| Compound | Space group | Theory | Result |
|---|---|---|---|
| Li2Pd2Sn | No. 166 | r2SCAN | cell volume (hexagonal axes) 468.3 Å³; number of formula units Z 6 |
| CsFeMo2O8 | No. 147 | r2SCAN+U | conventional cell volume 220.6 Å³; number of atoms in the cell 12 |